defect chalcopyrite ZnGa2S4 (space group I-4), S vacancy by r2SCAN with HSE06 band edges (remark: further charges may be stable) -> E(0/2+) - E_VBM 1.24 eV, E_CBM - E(0/2+) 2.31 eV, E(2−/0) - E_VBM 2.85 eV, E_CBM - E(2−/0) 0.69 eV
LiPtBi₂ (space group P-3m1, trigonal) by r2SCAN meta-GGA -> mean Bader charge on lithium atoms 0.87 e, mean Bader charge on platinum atoms -1.06 e, mean Bader charge on bismuth atoms 0.10 e
IrHCl₄ (space group C2/c, monoclinic) by r2SCAN+rVV10 -> mean Bader charge on iridium atoms 1.04 e, mean Bader charge on hydrogen atoms 0.42 e, mean Bader charge on chlorine atoms -0.36 e
Ga₃AlPAs₃ (space group Pmm2, orthorhombic) by r2SCAN meta-GGA -> calculated band-gap energy 1.47 eV
orthorhombic RuP₂ (101) on top of rock-salt NiO (100) by r2SCAN+rVV10 with HSE06 band edges -> valence-band offset (film minus the substrate) 1.31 eV, conduction-band offset (film minus the substrate) -2.28 eV
AgCuHgGeS₄ (space group I-4, tetragonal) by r2SCAN meta-GGA -> density 5.55 g/cm^3, energy relative to competing phases 6 meV per atom, cohesive energy (E_coh) 3.18 eV/atom
Ni₃Mo₂O₈(SeO₃) (space group P-1, triclinic) by r2SCAN+U and HSE06 -> highest polar longitudinal optical phonon frequency 1011 1/cm
BiAl₂Se₄ (space group P4/nnc, tetragonal) by r2SCAN + spin-orbit coupling -> ratio of electrical conductivity to relaxation time at 900 K without doping 0.00013 ×10¹⁸ per Ω m s
Cu3Au(111) on SnO2(100) (rutile structure) by r2SCAN+rVV10 -> metal–substrate distance 1.69 Å
TbErAg₂Se₄ (space group Cmm2, orthorhombic), small electron polaron by r2SCAN meta-GGA (remark: no self-trapped carrier was found) -> E_trap 0.00 eV
CsPbPS₄ (space group Pnma, orthorhombic) by r2SCAN+rVV10 -> elastic constant C11 40.8 GPa, elastic constant C12 13.9 GPa, elastic constant C13 16.2 GPa, elastic constant C22 50.0 GPa, elastic constant C23 7.5 GPa, elastic constant C33 25.6 GPa
CsTa(PO₄)₂(001) surface (space group C2/m, monoclinic), outermost layer a half layer of Cs, subsurface O, from the bulk band edges by r2SCAN meta-GGA -> VBM depth below vacuum 5.82 eV
Ba2Sr2As2O (space group I4/mmm) by r2SCAN + spin-orbit coupling (remark: The undoped crystal's own electrons and holes change the coefficient by 10 μV/K or more up to 10¹⁸ per cm³ at 900 K, and the second set's often at heavier doping and lower temperature too. Those values hang on the gap, and on giving electrons and holes the same relaxation time. r2SCAN usually makes a gap too narrow. HSE06 gives these bands a gap of 1.07 eV) -> intrinsic Seebeck coefficient along the a axis at 600 K -142 uV/K, intrinsic Seebeck coefficient along the a axis at 900 K -171 uV/K, Seebeck coefficient along c at zero doping and T = 600 K -300 uV/K, Seebeck coefficient along c at zero doping and T = 900 K -254 uV/K
Pm-3n V3Sn(111) on R-3m RbTmO2(0001) by r2SCAN+rVV10 -> shortest nearest-neighbor distance across the interface 3.77 Å, interfacial dipole energy 2.53 eV
brenkite (Ca₂(CO₃)F₂), hole carriers by HSE06 + spin-orbit coupling (remark: The holes are so heavy that they may hop rather than move in bands, which the calculation assumes) -> Seebeck coefficient at 900 K and a carrier concentration of 1e+18 cm⁻³ 870 uV/K, Seebeck coefficient at 900 K and a carrier concentration of 1e+19 cm⁻³ 672 uV/K, Seebeck coefficient at 900 K and a carrier concentration of 1e+20 cm⁻³ 473 uV/K, Seebeck coefficient at 900 K and a carrier concentration of 1e+21 cm⁻³ 272 uV/K
MgCuZn (space group Imma, orthorhombic) by r2SCAN meta-GGA -> σ_abs/V for a small spherical nanoparticle in water at λ = 400–700 nm 15 μm²/μm³, σ_abs/V for a small spherical nanoparticle in water at λ = 700–1350 nm 2.5 μm²/μm³